DFT results

| crystal | space group | theory | remark | magnetic moment [μB/atom] |
|---|---|---|---|---|
| orthorhombic Fe8GaGe2 | Immm | DFT (PBEsol) | doubtful: it relaxed to a cell whose proportions differ from the given one's by over 8% | 1.55 |
| hexagonal Sc6PdGe2 | P-62m | DFT (r2SCAN) | - | 0.35 |